1. R-3m Bi2Te3(0001) on P63/mmc MoSe2(0001): r2SCAN+rVV10 with HSE06 band edges CBM of Bi2Te3 relative to MoSe2 -1.17 eV
2. tetragonal BiOF(001) grown on cubic Lu2O3(100): r2SCAN+rVV10 with HSE06 band edges CBM of BiOF relative to Lu2O3 -1.57 eV
3. Fd-3m Ge(110) on F-43m AlAs(110): r2SCAN+rVV10 with dielectric-dependent hybrid r2SCAN band edges (remark: this method missed its lab check) CBM of Ge relative to AlAs -0.26 eV; vs experiment: the interface of Ge with AlAs: conduction band offset = 0.67 eV (AlAs's edge is the higher, average over several interfaces, amorphous or crystalline Ge, photoemission)
4. skutterudite IrSb3(110) grown on cubic Cu3TaS4(110): r2SCAN+rVV10 with HSE06 band edges CBM of IrSb3 relative to Cu3TaS4 -0.512 eV